{"formula": "trigonal Mg5SrAs4", "sg": "#164", "xc": "rMS-RPBEl", "unit cell volume (Z = 1) [Å³]": 238.0}
{"formula": "monoclinic Zn3Hg2CdO6", "sg": "#8", "xc": "PBEsol", "unit cell volume (24 atoms) [Å³]": 339.3}
{"formula": "YRu2Sb2", "sg": "I4/mmm", "xc": "MS-PBEl", "unit cell volume (10 atoms) [Å³]": 209.1, "volume per atom [Å³]": 20.91}
{"formula": "monoclinic TlKS", "sg": "#11", "xc": "SevenNet-0 (machine-learned potential)", "unit cell volume (Z = 2) [Å³]": 207.8, "volume per atom [Å³]": 34.63}
{"formula": "MgCuZn2Se4", "sg": "I-42m", "xc": "PET-OMat-S (machine-learned potential)", "unit cell volume [Å³]": 379.3, "number of atoms in the cell": 16, "volume per atom [Å³]": 23.70}
{"formula": "trigonal WK4O4Te", "sg": "#156", "xc": "r2SCAN+rVV10", "unit cell volume [Å³]": 245.9, "number of formula units Z": 1, "volume per atom [Å³]": 24.59}
{"formula": "Nd5NSe4", "sg": "C2/m", "xc": "r²SCAN", "unit cell volume [Å³]": 494.8, "number of atoms in the cell": 20, "volume per atom [Å³]": 24.74}
{"formula": "orthorhombic Nb2Ti2CN3", "sg": "#38", "xc": "PBEsol", "unit cell volume [Å³]": 164.9, "number of atoms in the cell": 16}
{"formula": "tetragonal Rh2SrB2N", "sg": "#139", "xc": "HSEsol", "unit cell volume [Å³]": 145.8, "number of formula units Z": 2}
{"formula": "rhombohedral Zn2Pd3Mg3", "sg": "#160", "xc": "r2SCAN+rVV10", "unit cell volume (hexagonal axes, 24 atoms) [Å³]": 365.3}
{"formula": "B2 RhSc", "sg": "#221", "xc": "PET-MAD (a learned potential that was trained on r2SCAN), at its own relaxed structure and not DFT's", "unit cell volume (Z = 1) [Å³]": 32.96}
{"formula": "tetragonal Pt5Rh", "sg": "#123", "xc": "r²SCAN", "unit cell volume [Å³]": 90.17, "number of formula units Z": 1}
{"formula": "orthorhombic SnBa3S", "sg": "#62", "xc": "HSEsol", "unit cell volume [Å³]": 810.4, "number of formula units Z": 4}
{"formula": "tetragonal Ni2LaGe2", "sg": "#139", "xc": "LDA", "unit cell volume [Å³]": 165.6, "number of formula units Z": 2}
{"formula": "monoclinic Nb3Si5As", "sg": "#5", "xc": "HSE06", "unit cell volume [Å³]": 263.8, "number of atoms in the cell": 18}
{"formula": "GaAsO4", "sg": "I41md", "xc": "HSE06", "unit cell volume [Å³]": 227.5, "number of atoms in the cell": 24}
{"formula": "hexagonal K2SeS", "sg": "#186", "xc": "PBEsol", "unit cell volume [Å³]": 248.1, "number of atoms in the cell": 8, "volume per atom [Å³]": 31.01}
{"formula": "orthorhombic NbMo2TiC4", "sg": "#25", "xc": "LDA", "unit cell volume (Z = 1) [Å³]": 81.14, "volume per atom [Å³]": 10.14}
{"formula": "TiZrGe", "sg": "P4/nmm", "xc": "HSE06", "unit cell volume (Z = 2) [Å³]": 109.9, "volume per atom [Å³]": 18.31}
{"formula": "trigonal Mn2CaAs2", "sg": "#164", "xc": "MS-B86bl", "remark": "not the ground state", "unit cell volume (5 atoms) [Å³]": 113.1}
{"formula": "rhombohedral Mg2EuLi2Ge2", "sg": "#166", "xc": "r²SCAN", "unit cell volume (hexagonal axes, 21 atoms) [Å³]": 433.2}
{"formula": "trigonal Zn3HgS3Se", "sg": "#156", "xc": "PET-OMAD-S (machine-learned potential)", "unit cell volume [Å³]": 170.7, "number of formula units Z": 1}
{"formula": "monoclinic Al3InAs2P2", "sg": "#6", "xc": "LAK", "unit cell volume [Å³]": 188.0, "number of formula units Z": 1}
{"formula": "tetragonal InSc2N3", "sg": "#139", "xc": "PBEsol", "unit cell volume [Å³]": 140.3, "number of formula units Z": 2}